First-principles data

At the WC level, ordered In0.25Al0.75P (P-4m2) shows a unit cell volume of 172.8 Å³, a number of atoms in the cell of 8 and a volume per atom of 21.60 Å³. According to MACE-MPA-0 (machine-learned potential), CrFePd5Pt (Amm2) has a unit cell volume (16 atoms) of 239.8 Å³. According to PBEsol, tin germanide (SnGe) (F222) has a unit cell volume of 546.6 Å³ and a number of formula units Z of 12. According to PBE, intermetallic NiCu (Cmmm) has a unit cell volume of 45.74 Å³, a number of formula units Z of 2 and a volume per atom of 11.44 Å³. At the PET-OMat-S (machine-learned potential) level, Fe2Tl (Cmmm) (remark: not the ground state) shows a unit cell volume of 94.39 Å³, a number of atoms in the cell of 6 and a volume per atom of 15.73 Å³. According to r2SCAN+rVV10, kalsilite AlKSiO4 (P31c) has a unit cell volume of 198.5 Å³ and a number of formula units Z of 2. At the MACE-MPA-0 (machine-learned potential) level, Sn2ZnMgP4O16 (C2/m) shows a unit cell volume of 584.4 Å³, a number of formula units Z of 2 and a volume per atom of 12.17 Å³. At the r2SCAN+rVV10 level, GeSi2C2 (R3m) shows a unit cell volume (hexagonal axes, Z = 6) of 392.6 Å³.